First-principles data

BaCo2Ge [P63/mmc] by r2SCAN meta-GGA -> conventional cell volume (8 atoms) 173.3 Å³
anatase HfO2 by PET-OMat-S+D3(BJ) (machine-learned potential) -> unit-cell volume (12 atoms) 167.7 Å³
CsClF6 [R-3] by DFT-LDA -> cell volume (hexagonal axes, Z = 3) 342.3 Å³
Y2Ga4ScAlN8 [Amm2] by HSE06 hybrid DFT -> unit cell volume 418.6 Å³, number of formula units Z 2
strontium niobium oxide (Sr2Nb2O7) [Cmcm] by r2SCAN meta-GGA -> cell volume 615.6 Å³, number of formula units Z 4, volume per atom 13.99 Å³
beryllium zinc oxide (BeZn5O6) [P31m] by r2SCAN meta-GGA -> cell volume (Z = 1) 129.7 Å³, volume per atom 10.80 Å³
Mg3ZnO4 [P4/mmm] by PET-OMAD-S+D3(BJ) (machine-learned potential) -> unit cell volume 73.96 Å³, number of atoms in the cell 8
barium zinc aluminum germanide (BaZn2AlGe) [Imm2] by r2SCAN meta-GGA -> cell volume V 218.1 Å³, number of atoms in the cell 10
zinc tantalum vanadium oxide (Zn6TaV3O16) [Cm] by r2SCAN meta-GGA -> volume of the unit cell (52 atoms) 590.0 Å³
intermetallic YTi3Al8 [R3m] by GGA-PBEsol -> unit cell volume (hexagonal axes, 36 atoms) 603.8 Å³
potassium cobalt oxide (K2Co3O5) [Pmmn] by r2SCAN+U -> cell volume (Z = 4) 533.6 Å³
ordered Rb0.5Li0.5Br [Immm] by GGA-PBEsol -> volume of the conventional unit cell 489.0 Å³, number of atoms in the cell 16, volume per atom 30.56 Å³